First-principles data

According to r2SCAN, GaCrV3Se8 (#160) has a mean vibrational wavenumber of the Ga sublattice of 174 cm-1, a mean vibrational wavenumber of the Cr sublattice of 212 cm-1, a mean vibrational wavenumber of the V sublattice of 214 cm-1 and a mean vibrational wavenumber of the Se sublattice of 155 cm-1.